Simulation summary

Task: estimate the DFT-r2SCAN result for hexagonal Ti6CuP2 (P-62m).
Answer: interband part of Im ε(ω) at a photon energy of 3 eV 14 and interband part of Im ε(ω) at a photon energy of 5 eV 7.3

Q: What does DFT-PBEsol give for Zr2Ir3Al2 (R-3m)?
A: The lowest optical-branch frequency at the BZ center (negative for an imaginary mode) is 78.02 1/cm.